Pnma GeSe(001) on Cmcm La3TaO7(001) / r²SCAN+rVV10 / shortest film–substrate distance 1.91 Å
orthorhombic Cr₃Cl₅F [Cmmm, #65] / r²SCAN+U+rVV10 / Vzz(F) -6.80 ×10²¹ V/m² / quadrupole asymmetry parameter for fluorine 0.99
hexagonal ScNi₅ [P6/mmm, #191], neutral vacant Sc site, at the Sc-rich extreme / DFT-r2SCAN / formation energy before relaxation 4.89 eV / variation of the total magnetic moment 2 μ_B
trigonal Ra₃CdSi₂O₈ [P3̄m1, #164] / r²SCAN + spin-orbit coupling / valence-band spin splitting Δv 0.00 meV / valence-band spin-splitting coefficient α 0.00 eV Å / conduction-band spin splitting Δc 0.00 meV / spin-splitting parameter α of the conduction band 0.00 eV Å